Calculated properties

We ran r2SCAN+rVV10 on (NH₄)₄(HTeOF₃)(HTeSO₅F₃)(SO₄) (space group P1) and found that its shear modulus is 10.5 GPa, its Young's modulus is 27.8 GPa, its Poisson's ratio σ is 0.32, its theoretical density is 2.72 g/cc, its K is 24.7 GPa and its Ranganathan–Ostoja-Starzewski anisotropy index is 0.39.
When ZrVP (space group Pnma) is calculated with DFT-r2SCAN, the shear modulus is 115 GPa, the Young's modulus is 286 GPa, the Poisson's ratio σ is 0.24, the theoretical density is 6.27 g/cc, the K is 185 GPa and the Ranganathan–Ostoja-Starzewski anisotropy index is 0.38.
We ran DFT-r2SCAN on Mg₂ZnGa₃ (space group Cm) and found that its shear modulus is 28.8 GPa, its Young's modulus is 74.9 GPa, its Poisson's ratio σ is 0.30, its theoretical density is 4.92 g/cc, its K is 61.3 GPa and its Ranganathan–Ostoja-Starzewski anisotropy index is 1.4.
When SrSn (space group Cmcm) is calculated with r2SCAN+rVV10, the shear modulus is 24 GPa and the Young's modulus is 60 GPa.
We ran r2SCAN+D4 on C₁₄Cl₂F₈ (space group P2₁/c) and found that its shear modulus is 5 GPa and its Young's modulus is 14 GPa.
When Sr₃In₂(PO₄)₄ (space group P2₁/c) is calculated with DFT-r2SCAN, the shear modulus is 36.5 GPa, the Young's modulus is 86.2 GPa, the Poisson's ratio σ is 0.18, the theoretical density is 4.28 g/cc, the K is 37.2 GPa and the Ranganathan–Ostoja-Starzewski anisotropy index is 1.8.
We ran r2SCAN+rVV10 on NaSbTe₂ (space group Fd3̄m) and found that its shear modulus is 21 GPa and its Young's modulus is 52 GPa.
When Ti₆ON (space group P3̄1c) is calculated with DFT-r2SCAN, the shear modulus is 76.0 GPa, the Young's modulus is 198 GPa, the Poisson's ratio σ is 0.30, the theoretical density is 4.82 g/cc, the K is 166 GPa and the Ranganathan–Ostoja-Starzewski anisotropy index is 0.33.
When CaH4As2O8 (space group P-1) is calculated with DFT-r2SCAN, the shear modulus is 25.1 GPa, the Young's modulus is 63.5 GPa, the Poisson's ratio σ is 0.27, the theoretical density is 3.28 g/cc, the K is 41.9 GPa and the Ranganathan–Ostoja-Starzewski anisotropy index is 1.1.
When Ba₃US₇ (space group Imm2) is calculated with DFT-r2SCAN, the shear modulus is 21 GPa and the Young's modulus is 55 GPa.
When Ca₃CuSi₃ (space group C2/m) is calculated with DFT-r2SCAN, the shear modulus is 44.0 GPa, the Young's modulus is 105 GPa, the Poisson's ratio σ is 0.19, the theoretical density is 2.98 g/cc, the K is 54.9 GPa and the Ranganathan–Ostoja-Starzewski anisotropy index is 0.34.
When Sr2Pd4As3P (space group P-4m2) is calculated with DFT-r2SCAN, the shear modulus is 31.7 GPa, the Young's modulus is 85.9 GPa, the Poisson's ratio σ is 0.35, the theoretical density is 7.27 g/cc, the K is 97.0 GPa and the Ranganathan–Ostoja-Starzewski anisotropy index is 0.12.